Y2As in #129 / rMS-RPBEl / volume of the conventional unit cell 150.8 Å³ / number of atoms in the cell 6 / volume per atom 25.13 Å³
Ti4CN3 in #47 / optB88-vdW / volume of the conventional unit cell (8 atoms) 77.66 Å³ / volume per atom 9.708 Å³
In2Co in #123 / DFT (r2SCAN) / volume of the conventional unit cell (Z = 1) 57.69 Å³
LaPS in #62 / DFT-PBE / volume of the conventional unit cell 272.4 Å³ / number of atoms in the cell 12
fluorite-type NbH2 in Fm-3m / DFT (r2SCAN) / volume of the conventional unit cell 94.00 Å³ / number of atoms in the cell 12 / volume per atom 7.833 Å³
GaB3N2P2 in #44 / r2SCAN+D3(BJ) / volume of the conventional unit cell 215.8 Å³ / number of atoms in the cell 16
WAlO5 in #147 / r2SCAN+rVV10 / volume of the conventional unit cell (56 atoms) 624.4 Å³
α-AlKH4 / r2SCAN+rVV10 / volume of the conventional unit cell 352.1 Å³ / number of atoms in the cell 24
Ni8RhTa2 in #12 / DFT (r2SCAN) / volume of the conventional unit cell 262.5 Å³ / number of formula units Z 2 / volume per atom 11.93 Å³
CdZnSe2 in R3m / PBE+D3(BJ) / volume of the conventional unit cell (hexagonal axes) 304.7 Å³ / number of formula units Z 3
hcp Sr in #194 / DFT-PBE / volume of the conventional unit cell 110.9 Å³ / number of atoms in the cell 2
As4S4 in #15 / DFT (r2SCAN) / volume of the conventional unit cell 875.2 Å³ / number of atoms in the cell 32
Al2PAs in #31 / PET-OMat-S+D3(BJ) (machine-learned potential) / volume of the conventional unit cell 171.6 Å³ / number of atoms in the cell 8 / volume per atom 21.45 Å³
Au4Br3Cl in #35 / r2SCAN+D4 / volume of the conventional unit cell (16 atoms) 434.7 Å³
Pt5Ti3 in #72 / DFT (r2SCAN) / volume of the conventional unit cell (Z = 4) 492.2 Å³
Mg3O2S in #143 / r2SCAN+rVV10 / volume of the conventional unit cell 879.8 Å³ / number of formula units Z 12
K3LaIrO6 in R-3c / DFT (r2SCAN) / volume of the conventional unit cell (hexagonal axes) 1118 Å³ / number of formula units Z 6
InS in #166 / DFT (r2SCAN) / volume of the conventional unit cell (hexagonal axes, Z = 6) 285.2 Å³
witherite (BaCO3) / vdW-DF2 / volume of the conventional unit cell 323.6 Å³ / number of formula units Z 4 / volume per atom 16.18 Å³
CsCl-type MgLu / PBE+D3(BJ) / volume of the conventional unit cell 49.24 Å³ / number of formula units Z 1
In2Ta3HSe6 in P63/mcm / DFT-PBEsol / volume of the conventional unit cell (24 atoms) 516.5 Å³
MgRbAsBr3Cl3 in #1 / hybrid DFT (HSE06) / volume of the conventional unit cell (9 atoms) 295.1 Å³
TaGe2 in P6222 / DFT-PBEsol / volume of the conventional unit cell 142.3 Å³ / number of formula units Z 3
W3Ti2N6 in #193 / DFT (r2SCAN) / volume of the conventional unit cell (22 atoms) 227.0 Å³